Calculated properties

| formula | symmetry | functional | result |
|---|---|---|---|
| orthorhombic InOCl | #59 | vdW-DF3-opt2 | magnetic moment 0.00 Bohr magnetons per atom |
| rhombohedral technetium platinum boride (Tc<sub>4</sub>Pt<sub>5</sub>B) | #160 | time-dependent LDA | TDDFT principal electron energy-loss peak position 30.8 eV |